First-principles data

At the r²SCAN+rVV10 and r²SCAN level, sulvanite-type Cu₃VTe₄ (remark: signs depend on the cell's orientation) shows a piezoelectric charge constant (d14) of -5.9 pC/N.

According to r²SCAN with the coupling to phonons, InAs₂Se₂ (R3̄m) (spin-orbit: if heavy) has a Sommerfeld coefficient γ (r2SCAN, SOC-corrected where applicable) of 8.20 mJ/(mol K²).

According to PET-OMat-S (machine-learned potential), WRu₄Ag₃ (I4/mmm) has a heat of formation of 0.5 eV atom⁻¹.

At the r²SCAN+rVV10 level, CaGa₂Si₂As₂ (R3̄m) shows a shear modulus of 52 GPa and a Young's modulus E of 126 GPa.